Crystal  Symmetry  Method  Result
C7H6ClNO3S  P21/c  r²SCAN+rVV10  2p-projected electron count per N site in the occupied bands 1.8; DOS-weighted average of E − E_VBM over occupied N 2p states -8.26 eV; 3p-projected electron count per S site in the occupied bands 2.7; DOS-weighted average of E − E_VBM over occupied S 3p states -4.88 eV; 3p-projected electron count per Cl site in the occupied bands 5.1; DOS-weighted average of E − E_VBM over occupied Cl 3p states -2.62 eV
Cu2 Ni1 O5 Si1  C2/m  r²SCAN+U  2p-projected electron count per O site in the occupied bands 5.2; DOS-weighted average of E − E_VBM over occupied O 2p states -4.34 eV
Y3Ru4Al12  P63/mmc  r2SCAN  4d-projected electron count per Y site in the occupied bands 2.2; centre of gravity of the occupied Y 4d states with respect to the Fermi energy -2.24 eV; 4d-projected electron count per Ru site in the occupied bands 7.7; centre of gravity of the occupied Ru 4d states with respect to the Fermi energy -2.32 eV; 3p-projected electron count per Al site in the occupied bands 2.1; centre of gravity of the occupied Al 3p states with respect to the Fermi energy -3.42 eV
Cr1 Gd6 S14 Si2  P1  r2SCAN  3p-projected electron count per S site in the occupied bands 4.7; DOS-weighted average of E − E_VBM over occupied S 3p states -4.00 eV
Fe2 Mn1 O12 P3  C2/c  r²SCAN+U  3d-projected electron count per Mn site in the occupied bands 4.9; DOS-weighted average of E − E_VBM over occupied Mn 3d states -3.85 eV; 3d-projected electron count per Fe site in the occupied bands 5.6; DOS-weighted average of E − E_VBM over occupied Fe 3d states -5.78 eV; 3p-projected electron count per P site in the occupied bands 1.0; DOS-weighted average of E − E_VBM over occupied P 3p states -5.32 eV
Al2 B2 Eu1 O7  R32  r2SCAN  2p-projected electron count per B site in the occupied bands 1.0; DOS-weighted average of E − E_VBM over occupied B 2p states -9.11 eV; 2p-projected electron count per O site in the occupied bands 5.0; DOS-weighted average of E − E_VBM over occupied O 2p states -7.18 eV
C9H17NO3  P-1  r²SCAN+rVV10  2p-projected electron count per C site in the occupied bands 2.8; DOS-weighted average of E − E_VBM over occupied C 2p states -4.52 eV; 1s-projected electron count per H site in the occupied bands 0.7; DOS-weighted average of E − E_VBM over occupied H 1s states -4.79 eV; 2p-projected electron count per O site in the occupied bands 4.8; DOS-weighted average of E − E_VBM over occupied O 2p states -3.10 eV
ordered Zr0.25Ti0.75  Pmmn  r2SCAN  4d-projected electron count per Zr site in the occupied bands 3.3; centre of gravity of the occupied Zr 4d states with respect to the Fermi energy -1.68 eV; 3d-projected electron count per Ti site in the occupied bands 2.9; centre of gravity of the occupied Ti 3d states with respect to the Fermi energy -1.34 eV
Cr2 Ni1 Rh5  I4/mmm  r2SCAN  3d-projected electron count per Cr site in the occupied bands 4.9; centre of gravity of the occupied Cr 3d states with respect to the Fermi energy -2.34 eV; 3d-projected electron count per Ni site in the occupied bands 8.7; centre of gravity of the occupied Ni 3d states with respect to the Fermi energy -2.22 eV; 4d-projected electron count per Rh site in the occupied bands 8.2; centre of gravity of the occupied Rh 4d states with respect to the Fermi energy -3.08 eV
Ba1 Ir1 Zn3  Pm-3m  r2SCAN  5p-projected electron count per Ba site in the occupied bands 6.0; centre of gravity of the occupied Ba 5p states with respect to the Fermi energy -14.09 eV; 5d-projected electron count per Ir site in the occupied bands 8.7; centre of gravity of the occupied Ir 5d states with respect to the Fermi energy -2.41 eV; 3d-projected electron count per Zn site in the occupied bands 10; centre of gravity of the occupied Zn 3d states with respect to the Fermi energy -6.93 eV
Cs3 H5 Zn1  I4/mcm  r2SCAN  5p-projected electron count per Cs site in the occupied bands 6.0; DOS-weighted average of E − E_VBM over occupied Cs 5p states -8.59 eV; 3d-projected electron count per Zn site in the occupied bands 10; DOS-weighted average of E − E_VBM over occupied Zn 3d states -5.85 eV; 1s-projected electron count per H site in the occupied bands 1.6; DOS-weighted average of E − E_VBM over occupied H 1s states -1.90 eV
Fe1 K1 O7 P2  P2_1/c  r²SCAN+U  2p-projected electron count per O site in the occupied bands 5.1; DOS-weighted average of E − E_VBM over occupied O 2p states -2.87 eV